rubidium copper oxide (Rb3CuO2) (P21/c, #14)
functional: r²SCAN
vibrational entropy (50 K): 41.4 J/(mol K)
vibrational entropy (100 K): 100.8 J/(mol K)
vibrational entropy (200 K): 181.8 J/(mol K)
vibrational entropy (298 K): 235.2 J/(mol K)
vibrational entropy (600 K): 334.8 J/(mol K)
vibrational entropy (1000 K): 409.8 J/(mol K)

Ba-Au-Ga compound BaAu5Ga2 (Immm, #71)
functional: r²SCAN
energy above hull: 81 meV/atom
cohesive energy: 3.53 eV/atom
states at Fermi level: 0.36 per eV per atom
unenhanced Sommerfeld coefficient: 6.72 mJ/(mol K²)
density: 12.3 g/cm³
formation energy with spin-orbit coupling: -0.429 eV/atom

NiIn2 (Fm-3m)
functional: PBEsol+DMFT
electronic heat capacity coefficient γ: 3.450 mJ/(mol K²)

CuNb2Se4 (P3m1)
functional: r2SCAN+rVV10
energy above hull: 34 meV/atom
cohesive energy: 4.92 eV/atom
states at Fermi level: 0.42 per eV per atom
unenhanced Sommerfeld coefficient: 6.93 mJ/(mol K²)
density: 6.61 g/cm³

calcium tin phosphide (Ca5Sn2P6) (Pbam, #55)
functional: r²SCAN
vibrational entropy (50 K): 32 J/(mol K)
vibrational entropy (100 K): 121 J/(mol K)
vibrational entropy (200 K): 282 J/(mol K)
vibrational entropy (298 K): 398 J/(mol K)
vibrational entropy (600 K): 615 J/(mol K)
vibrational entropy (1000 K): 779 J/(mol K)

Ti4V4C3N (I4mm)
functional: PBEsol+DMFT
electronic heat capacity coefficient γ: 24.34 mJ/(mol K²)

W2MoS2Se2Te2 (P3m1, #156), (0001)-plane biaxial strain: -3%
functional: PBEsol+DMFT
electronic heat capacity coefficient γ: 0.990 mJ/(mol K²)

paramontroseite VO2 (Pnma), -0.8% biaxial strain in the (010) plane
functional: PBEsol+DMFT
electronic heat capacity coefficient γ: 26.301 mJ/(mol K²)

CaAu11Ge (C2/m)
functional: r²SCAN
energy above hull: 53 meV/atom
cohesive energy: 3.51 eV/atom
states at Fermi level: 0.29 per eV per atom
unenhanced Sommerfeld coefficient: 9.0 mJ/(mol K²)
density: 15.3 g/cm³
formation energy with spin-orbit coupling: -0.158 eV/atom

Cu2AuGeS4 (I-42m)
functional: r²SCAN
energy above hull: 66 meV/atom
cohesive energy: 3.66 eV/atom
states at Fermi level: 0.69 per eV per atom
unenhanced Sommerfeld coefficient: 13.04 mJ/(mol K²)
density: 5.69 g/cm³
formation energy with spin-orbit coupling: -0.295 eV/atom

Fe3CoN4 (P-43m), +0.5% biaxial strain in the (001) plane
functional: PBEsol+DMFT
electronic heat capacity coefficient γ: 13.712 mJ/(mol K²)

calcium nickel antimonide (CaNiSb2) (P4/nmm, #129)
functional: PBEsol+DMFT
electronic heat capacity coefficient γ: 5.688 mJ/(mol K²)